Computed values

compound  space group  method  remark  result
YScSe3  Pnma  r²SCAN+rVV10  -  cell volume V 449.4 Å³; number of atoms in the cell 20
FeCo2Ni2  R-3m  GGA-PBEsol  -  cell volume V (hexagonal axes, 15 atoms) 158.0 Å³; volume per atom 10.53 Å³
MgLaIrGe2  I-4m2  GGA-PBEsol  -  cell volume V (10 atoms) 192.1 Å³
CaFeCoAs2  I-4m2  MACE-MPA-0 (machine-learned potential)  doubtful: it relaxed to a cell whose proportions differ from the given one's by over 8%  cell volume V 162.5 Å³; number of formula units Z 2; volume per atom 16.25 Å³
ordered AgTe0.5S1.5  Cc  GGA-PBE  -  cell volume V 592.8 Å³; number of atoms in the cell 24
Hf2ZrNbO8  C2/m  SevenNet-l3i5 (machine-learned potential)  -  cell volume V (24 atoms) 306.7 Å³; volume per atom 12.78 Å³
gamma-Ge3N4  Fd-3m  PET-OMat-S (machine-learned potential)  -  cell volume V 573.2 Å³; number of atoms in the cell 56; volume per atom 10.24 Å³
Li2PbGeS4  I-42m  r²SCAN  -  cell volume V (Z = 2) 334.9 Å³; volume per atom 20.93 Å³
FeRuTcO6  C2  r²SCAN+U  -  cell volume V 186.8 Å³; number of formula units Z 2; volume per atom 10.38 Å³
MgRhF6  C2/m  r²SCAN+rVV10  -  cell volume V (Z = 2) 192.0 Å³
Pr2ZnSi  P4/mmm  HSE  -  cell volume V 97.31 Å³; number of atoms in the cell 4
AlGa3O6  Cm  MACE-MPA-0+D3(BJ) (machine-learned potential)  -  cell volume V 206.8 Å³; number of formula units Z 2